Simulation summary

With r²SCAN with HSE06 band edges, we obtain for nitrogen at the oxygen position in monoclinic Al₂Si₂O₇ [C2/c, no. 15] (8f site, fractional coordinates 0.22, 0.27, 0.37) (remark: further charges may be stable) a number of unpaired electrons in the 0 charge state of 1 and a number of unpaired electrons in the -1 charge state of 0.00.
With r²SCAN with HSE06 band edges, we obtain for V on Cu's site in BaCu6Ge2S8 [Pbcm] (site 8e at 0.05 0.0 0.63) (remark: further charges may be stable) a number of unpaired electrons in the +2 charge state of 2, a number of unpaired electrons in the +1 charge state of 3, a number of unpaired electrons in the -1 charge state of 3, a number of unpaired electrons in the -2 charge state of 2 and a number of unpaired electrons in the -3 charge state of 3.
With r²SCAN+rVV10 with HSE06 band edges, we obtain for indium at the cadmium position in tetragonal ordered Mg₀.₇₅Cd₀.₂₅Te [P4̄m2, no. 115] a number of unpaired electrons in the +1 charge state of 0.00, a number of unpaired electrons in the 0 charge state of 1 and a number of unpaired electrons in the -1 charge state of 0.00.
Calculations on nitrogen at the oxygen position in monoclinic Ca₆K₂Si₄O₁₅ [P2/c, no. 13] (2e (0, 0.26, 0.25)) with r²SCAN with HSE06 band edges yield a number of unpaired electrons in the 0 charge state of 1 and a number of unpaired electrons in the -1 charge state of 0.00.
With r²SCAN with HSE06 band edges, we obtain for lanthanum at the strontium position in paracelsian-type Ga₂SrSi₂O₈ (remark: further charges may be stable) a number of unpaired electrons in the +1 charge state of 0.00 and a number of unpaired electrons in the 0 charge state of 1.
With r²SCAN+rVV10 with HSE06 band edges, we obtain for rhenium at the tungsten position in orthorhombic ordered W₀.₅Mo₀.₅Se₂ [Cmm2, no. 35] a number of unpaired electrons in the +1 charge state of 0.00, a number of unpaired electrons in the 0 charge state of 1 and a number of unpaired electrons in the -1 charge state of 0.00.
With r²SCAN with HSE06 band edges, we obtain for O vacancy in CuGaOS [P21/c] a number of unpaired electrons in the 0 charge state of 0.00 and a number of unpaired electrons in the -1 charge state of 1.
Calculations on the nitrogen vacancy in rhombohedral MgCN₂ [R3̄m, no. 166] with r²SCAN with HSE06 band edges (remark: further charges may be stable) yield a number of unpaired electrons in the +1 charge state of 0.00 and a number of unpaired electrons in the 0 charge state of 1.